V8CrFe3 (C2/m) | PBEsol | cell volume V (Z = 2): 286.6 Å³ | volume per atom: 11.94 Å³
Rb4ZnPAs (R3m) | MACE-MPA-0 (machine-learned potential) | unit cell volume (hexagonal axes): 849.5 Å³ | number of atoms in the cell: 21
Zn8WTe7O32 (C2) | r²SCANh | unit cell volume: 1058 Å³ | number of atoms in the cell: 96
Ba2NH (P-3m1) | r²SCAN+rVV10 | unit cell volume: 89.96 Å³ | number of atoms in the cell: 4
Sr2Br3Cl (P-4m2) | r2SCAN | cell volume (6 atoms): 195.3 Å³ | volume per atom: 32.56 Å³
InSbTe2 (R-3m) | r2SCAN | volume of the conventional unit cell (hexagonal axes): 385.4 Å³ | number of atoms in the cell: 12 | volume per atom: 32.12 Å³
ScPt2In (P63/mmc) | r2SCAN | volume of the unit cell: 149.4 Å³ | number of atoms in the cell: 8
CmCl3 (P63/m) | r2SCAN | cell volume: 201.7 Å³ | number of atoms in the cell: 8